Simulation summary

In5Ag (space group Cmmm, No. 65) | r2SCAN | mean Bader basin volume V_Bader of Ag: 22.4 Å3 | mean Bader basin volume V_Bader of In: 24.6 Å3
HfGaAcO5 (space group C2/c, No. 15) | r2SCAN | mean Bader basin volume V_Bader of Ga: 9.0 Å3 | mean Bader basin volume V_Bader of Ac: 21.8 Å3 | mean Bader basin volume V_Bader of Hf: 9.9 Å3 | mean Bader basin volume V_Bader of O: 14.9 Å3
Zn3Pt2Ti (space group C2/m, No. 12) | r2SCAN | maximum ρλ over the transport axes: 59.2 ×10⁻¹⁶ Ω m²
PbCdSe2 (space group P4/mmm, No. 123) | PBEsol | Debye temperature from elastic constants: 210.8 K
RbVF4 (space group C2/c) | r²SCAN+U | V_zz(Rb): 0.30 ×10²¹ V/m² | rubidium electric field gradient (EFG) asymmetry parameter: 0.60 | magnitude of e²qQ/h at the Rb site: 0.955 MHz | maximum rubidium nuclear quadrupole resonance (NQR) frequency: 0.506 MHz | V_zz(V): -7.12 ×10²¹ V/m² | vanadium electric field gradient (EFG) asymmetry parameter: 0.87
AgTaWO6 (space group R3) | r²SCAN+rVV10 | ΔH_f: -2.27 eV/atom
Ti2TaSb (space group P4/mmm) | MACE-MPA-0 (machine-learned potential) | elastic stiffness c44: 67.69 GPa | Poisson's ratio (Voigt–Reuss–Hill average): 0.337 | longitudinal sound speed in the polycrystalline material: 4.679 km/s | polycrystalline transverse sound velocity: 2.318 km/s | Debye temperature from elastic constants: 294.7 K
monoclinic FeUGe | r2SCAN (remark: the magnetic order is undecided) | magnetic moment: 0.00 Bohr magnetons per atom
Al2ZnTa (space group I4/mmm, No. 139) | HSE06 | bulk elastic modulus: 139 GPa
MnGe2F6 (space group P21/c, No. 14) | r²SCAN+U | single-axis rms displacement u_rms (Mn, 0 K): 0.051 angstrom | single-axis rms displacement u_rms (Ge, 0 K): 0.053 angstrom | single-axis rms displacement u_rms (F, 0 K): 0.076 angstrom
WHfGe2Si2 (space group P4mm, No. 99) | PET-OMAD-S (machine-learned potential) | ΔH_f: -0.33 eV/atom
SnLi2TeO6 (space group Pnn2, No. 34), (100) surface plane, O-terminated, with 2 O beneath, from the bulk band edges | HSE06 | surface ionisation energy: 9.13 eV
SnBa2 (space group Pnma, No. 62), substitutional Sb impurity at the Sn site (Sb(Sn)), under the most favorable growth conditions for the defect | r²SCAN with HSE06 band edges (remark: further charges may be stable) | formation energy at the VBM for charge state +1: -0.27 eV | formation energy at the VBM for charge state 0: 0.09 eV
IrSrO3 (space group P-1, No. 2) | r2SCAN | energy above the convex hull: 38 meV per atom | cohesive energy: 5.30 eV/atom | ρ_calc: 8.62 g/cm^3
HfLi2Br6 (space group P-31c, No. 163) | r²SCAN+rVV10 | electron DOS effective mass: 7.7 mₑ | N_c at 300 K: 5.3e+20 cm⁻³ | gap to the next-higher conduction band: 0.00 eV | effective mass of holes: 1.3 mₑ | effective hole mass for density of states calculations: 2.4 mₑ | effective DOS N_v (T = 300 K): 9.2e+19 cm⁻³
GaNiZrLi (space group F-43m, No. 216) | r2SCAN | G: 81.7 GPa | Young's modulus: 201 GPa | Poisson's ratio: 0.23 | ρ_calc: 6.71 g/cm^3 | bulk modulus: 124 GPa | universal anisotropy: 0.26
PtCaP (space group Pmc21, No. 26) | HSE06 | ΔH_f: -1.29 eV/atom
C2H10Li2N2O8S2 (space group C2/c, No. 15), hole transport | HSE06+SOC (remark: The holes are so heavy that they may hop rather than move in bands, which the calculation assumes) | thermopower at 600 K for a doping level of 1e+18 cm⁻³: 887 μV K⁻¹ | thermopower at 600 K for a doping level of 1e+19 cm⁻³: 688 μV K⁻¹ | thermopower at 600 K for a doping level of 1e+20 cm⁻³: 490 μV K⁻¹ | thermopower at 600 K for a doping level of 1e+21 cm⁻³: 292 μV K⁻¹
film of tetragonal CuAl2(101) on tetragonal Mo5Si3(100) | r²SCAN+rVV10 | work of separation per unit area: 3.74 J m⁻² | shortest interatomic distance across the interface: 2.29 angstrom | Φ(film) − Φ(substrate): 0.30 eV
zirconium nickel stannide half-Heusler | BEEF-vdW | elastic stiffness c33: 222 GPa | elastic stiffness c44: 64.9 GPa | elastic stiffness c66: 64.9 GPa
NiPbNa2O4 (space group C2/c, No. 15) | r²SCAN+U | bulk elastic modulus: 111 GPa
Al8ZnNi6 (space group R-3, No. 148), substitutional Cu impurity at the Al site (Cu(Al)) (11-fold site), 1-in-16 replacement | r2SCAN | substitutional energy: 1.58 eV
Ba2BN2F (space group Pnma, No. 62) | r2SCAN | shortest B–N distance: 1.34 angstrom | shortest Ba–F distance: 2.63 angstrom
non-crystalline Te-Ge-As-Se (21 at.% Ge, 18 at.% As and 14 at.% Se, balance Te) | r²SCAN+rVV10 (remark: a learned potential made the glass) | density d: 5.11 g/cm^3
FeKB3As (space group I4/mmm, No. 139) | r2SCAN | ρ_calc: 4.01 g/cm^3 | formation energy with respect to competing phases: 153 meV per atom | cohesive energy: 4.67 eV/atom | density of states at the Fermi level: 0.05 per eV per atom
Al(C2N3)(CN2) (space group Pmma) | r²SCAN+rVV10 | magnetic moment: 0.00 Bohr magnetons per atom
AlGa2AsSe3 (space group Cm, No. 8), (010) surface plane, 5.8 Å thick film | PET-OMAD-S (machine-learned potential) (remark: doubtful: the cell's symmetry or starting geometry may have kept it from a lower structure) | surface energy σ: 0.54 J m⁻²
PbGeSi8 (space group R3m) | PBEsol (remark: metallic, and in good metals electrons carry most of the heat; the lattice part leaves out scattering by electrons, so may be too high) | lowest optical-branch frequency at the BZ center (negative for an imaginary mode): 37.12 cm^-1 | directionally averaged lattice thermal conductivity κ_L at 300 K: 13.67 W/mK | in-plane (⊥ c) lattice thermal conductivity at 300 K: 19.70 W/mK | mean phonon thermal conductivity κ_ph at 300 K, excluding phonon-isotope scattering: 14.87 W/mK
Sc2HfN (space group Immm) | PET-OMat-S (machine-learned potential) | lowest optical-branch frequency at the BZ center (negative for an imaginary mode): 150.8 cm^-1
Ni4Mn (space group I4/m, No. 87) | r2SCAN | mean Bader basin volume V_Bader of Mn: 10.2 Å3 | mean Bader basin volume V_Bader of Ni: 11.3 Å3
film of rhombohedral InF3(01-12) on hexagonal MoSe2(0001) | r²SCAN+rVV10 | work of separation per unit area: 0.254 J m⁻² | shortest interatomic distance across the interface: 2.99 angstrom | interface dipole potential: 0.194 eV
Zr3InTe6 (space group P21/m, No. 11) | r²SCAN+rVV10 | DOS(E_F): 0.27 per eV per atom